Calculated properties

compound & space group & method & result \\
\hline
BaPbZr2O6 & Imm2 & DFT-PBEsol & unit cell volume (20 atoms) 290.6 Å³ \\
orthorhombic ReNiBi$_{2}$AcO$_{9}$ & No. 33 & r2SCAN+U & unit cell volume (Z = 4) 779.5 Å³ \\
Mg2YCu2Ge2 & R-3m & MACE-MPA-0 (machine-learned potential) & conventional cell volume (hexagonal axes, Z = 3) 386.5 Å³ \\
rhombohedral Zr$_{3}$HfLa$_{4}$O$_{14}$ & No. 166 & MACE-MPA-0 (machine-learned potential) & unit cell volume (hexagonal axes) 961.9 Å³; number of formula units Z 3; volume per atom 14.57 Å³ \\
tetragonal Hf$_{2}$CTe$_{2}$ & No. 139 & r2SCAN+D3(BJ) & unit cell volume 257.6 Å³; number of formula units Z 2 \\
tetragonal BiZnK & No. 129 & DFT (r2SCAN) & unit-cell volume 184.2 Å³; number of atoms in the cell 6; volume per atom 30.70 Å³ \\
orthorhombic GeSe & - & r2SCAN+D4 & conventional cell volume (8 atoms) 191.6 Å³; volume per atom 23.95 Å³ \\
Ag2LuGaSe4 & I-4 & hybrid DFT (HSE06) & conventional cell volume 440.0 Å³; number of atoms in the cell 16 \\
Na3FeO4 & Pmn21 & r2SCAN+U & unit cell volume (16 atoms) 200.0 Å³ \\
monoclinic Bi$_{2}$Sb$_{2}$S$_{3}$Se$_{3}$ & No. 8 & r2SCAN+D3(BJ) & volume of the unit cell 530.5 Å³; number of formula units Z 2 \\
Ba2SrMoO6 & Fm-3m & hybrid DFT (HSE06) & volume of the conventional unit cell (40 atoms) 630.4 Å³ \\
Cd3ZnS2Te2 & P3m1 & MACE-MPA-0+D3(BJ) (machine-learned potential) & volume of the unit cell (8 atoms) 227.2 Å³ \\